DFT results

With DFT-LDA, we obtain for ordered Hf0.2Zr0.8N in #87 a spin-fluctuation contribution μs to the electron-electron repulsion of 0.05.